Computed values

crystal  symmetry  case  method  CBO with respect to Si (G₀W₀) [eV]  G0W0 valence band offset (hole barrier from silicon) [eV]  lowest carrier injection barrier from silicon in single-shot GW [eV]
α-O$_3$SiSr  C2/c, No. 15  (10$\bar{1}$) face, against: Si  band alignment in G0W0 (on r²SCAN's bands)  3.29  3.24  3.24